r2SCAN with HSE06's shift gives glassy Si₀.₅Sr₀.₃₂Zr₀.₁₈O₀.₉₂₉N₀.₅ (remark: a learned potential made the glass) a calculated E_Tauc of 3.940 eV and a refractive index at a wavelength of 633 nm of 1.910.
r2SCAN meta-GGA gives PtLa₂Si₂ (C2/m) a K_0 of 79 GPa.